Q: What does r²SCAN+U give for calcium manganese pyrophosphate (CaMnP2O7) in P-1, #2 (T = 600 K)?
A: The κph is 1.6 W/(m K), the monoisotopic lattice thermal conductivity is 1.6 W/(m K), the κ_lat (grain size 100 nm) is 1.5 W/(m K), the thermal diffusivity due to phonons is 0.51 mm²/s, the heat capacity at constant volume (Cv) is 3.03 MJ/(m³ K) and the anharmonic linewidth/frequency (heat-capacity-weighted, %) is 5.9.

Q: What does DFT (PBEsol) give for N_S in Cu3AsS4 in P-43m, #215 (on 1 of 16 sublattice sites)?
A: The substitution energy is 1.74 eV.